DFT results

Task: estimate the r2SCAN+rVV10 with HSE06 band edges result for a film of Cd (0001) on monoclinic HfZrO$_4$ (102) [ferroelectric hafnia (210)] (remark: this method failed a lab check: a barrier's change between two metals on one substrate).
Answer: n-type barrier height 1.87 eV and p-type barrier height 3.85 eV

Q: What does PET-OMat-S (machine-learned potential) give for BiCu$_2$InNi$_2$ [P$\bar{6}$m2]?
A: The elastic stiffness c11 is -91.17 GPa, the elastic stiffness c12 is 351.1 GPa, the elastic stiffness c13 is 60.16 GPa, the elastic stiffness c33 is 166.8 GPa and the elastic stiffness c44 is 11.32 GPa.

Task: estimate the r2SCAN+U result for O$_{12}$P$_4$W [C2/m].
Answer: net magnetization 0.00 μB per atom

Task: estimate the DFT-LDA result for lead-site tin in Pb$_3$Zr$_5$ [P6$_3$/mcm] (1 of 12 replaced).
Answer: density of states within about 0.4 eV of the Fermi energy 0.732 states/eV per atom

Task: estimate the r2SCAN shifted to the HSE06 gap result for Ag$_4$F$_7$Na [P1].
Answer: RI (long-wavelength limit) 2.20, high-frequency dielectric constant 4.86, refractive index n (λ = 589 nm) 2.78, long-wavelength birefringence 0.740, birefringence Δn at 589 nm 1.663 and direct-transition absorption onset at α = 1 × 10⁴ cm⁻¹ 1.82 eV

Q: What does hybrid DFT (HSE06) give for MnO$_4$S [C2/c] (remark: not the ground state)?
A: The theoretical bandgap is 4.64 eV.

Q: What does r2SCAN + spin-orbit coupling give for n-type conduction in AgBiSr$_2$ [Fm$\bar{3}$m] (remark: The undoped crystal's own electrons and holes change the coefficient by 10 μV/K or more up to 10¹⁹ per cm³ at 300 K, up to 10²⁰ at 600 K and up to 10²⁰ at 900 K, and the second set's often at heavier doping and lower temperature too. Those values hang on the gap, and on giving electrons and holes the same relaxation time. r2SCAN usually makes a gap too narrow. HSE06 gives these bands a gap of 0.04 eV)?
A: The (PF/τ)_max (300 K) is 36 ×10¹⁰ W/(m K² s), the (PF/τ)_max (600 K) is 110 ×10¹⁰ W/(m K² s) and the (PF/τ)_max (900 K) is 170 ×10¹⁰ W/(m K² s).

Task: estimate the DFT (r2SCAN) result for C$_2$Zr$_3$ [Fddd].
Answer: absorption cross section per unit volume of a small sphere in water from 400 to 700 nm 17 μm²/μm³ and absorption cross section per unit volume of a small sphere in water from 700 to 1350 nm 6.8 μm²/μm³

Task: estimate the r2SCAN+rVV10 with independent particles and HSE06's gap, where absorption reaches 1 per μm result for In$_4$P$_6$S$_{18}$ [P2$_1$/c] (r2SCAN+rVV10 optimized structure) (remark: by direct transitions alone, 0.58 eV above the indirect gap).
Answer: theoretical optical gap E$_{opt}$ 3.12 eV

Q: What does DFT (r2SCAN) give for the (10-10) surface of LaMg4Cu [P-62m] (ending in Mg over La)?
A: The mean of the two principal surface stresses (tension positive) is 0.7 N/m.

Task: estimate the rev-vdW-DF2 result for Al$_2$MgSe$_4$ [R$\bar{3}$m].
Answer: formation energy per atom -0.99 eV/atom

Task: estimate the DFT (r2SCAN) result for Au$_2$HfPd$_6$ [C2/m].
Answer: Hf 5d electron count per atom (filled states) 2.7, barycentre of the filled part of the Hf 5d band referenced to the Fermi energy -3.50 eV, Pd 4d electron count per atom (filled states) 9.3, barycentre of the filled part of the Pd 4d band referenced to the Fermi energy -2.65 eV, Au 5d electron count per atom (filled states) 9.6 and barycentre of the filled part of the Au 5d band referenced to the Fermi energy -4.72 eV

Task: estimate the DFT (r2SCAN) result for β-brass (CuZn) [Pm-3m].
Answer: unscreened plasma frequency 9.9 eV, rms electron speed at E$_F$ 1.40 ×10⁶ m/s, spin-summed density of states at the Fermi energy 0.23 per eV per atom, electron-phonon interaction constant λ$_{el}$-ph 0.30, transport electron-phonon coupling constant 0.33 and phonon energy ħω where cumulative λ$_{tr}$(ω) reaches λ$_{tr}$/2 12 meV

Task: estimate the r2SCAN+rVV10 result for Ca and Cu on each other's sites in CaCuBi [P63/mmc] (charge: 0) (remark: ends as another defect, in which an exchanged atom lies far from the site that it was given).
Answer: formation energy of a close antisite pair 3.14 eV

Q: What does DFT (r2SCAN) give for Ce3Mn2N6 [I4/mmm]?
A: The formation energy per atom is -1.32 eV/atom.

Q: What does r2SCAN+rVV10 give for K2NpPu2S6 [C2/m]?
A: The theoretical E$_g$^dir is 0.58 eV.

Q: What does DFT-LDA give for Bi substituting for Sb (site 1 of 4) in Ge2Sb4SeTe7 [Cm] (1 in 12)?
A: The theoretical energy separation between the highest filled and lowest empty states is 0.114 eV.

Q: What does DFT (r2SCAN) give for Nb2Mo2O11 [Pmn21]?
A: The shear modulus μ is 55 GPa and the E is 145 GPa.

Q: What does DFT (r2SCAN) give for CLaMoSi$_2$W [Pmmm]?
A: The volume per atom is 16.4 Å³/atom.

Task: estimate the PET-MAD-S 1.6 (machine-learned potential) result for Sr4RhAg3 [R-3m].
Answer: minimum optical phonon frequency ω$_{min}$ at the Γ point (imaginary modes negative) 45.14 cm⁻¹

Task: estimate the r2SCAN+rVV10 result for As$_2$Rb$_3$S$_8$Y [P2$_1$].
Answer: principal component of the electric field gradient at the yttrium site -5.23 ×10²¹ V/m² and EFG asymmetry parameter η at the Y site 0.33

Task: estimate the hybrid DFT (HSE06) result for AcO$_6$ScU [P$\bar{3}$1c].
Answer: theoretical E$_g$^dir 3.97 eV, theoretical band gap including spin-orbit coupling 3.74 eV and theoretical direct gap E$_g$,dir with spin-orbit coupling included 3.74 eV

Task: estimate the DFT (r2SCAN) result for LaN$_3$W [R3c].
Answer: electronic dielectric permittivity ε$_{el}$ (r2SCAN meta-GGA) 11.62

Q: What does r2SCAN+rVV10 give for O$_4$PtS [I222]?
A: The formation energy relative to the convex hull is 111 meV per atom, the cohesive energy is 4.33 eV/atom, the density ρ is 6.06 g/cm³ and the ΔE$_f$ with SOC is -0.892 eV/atom.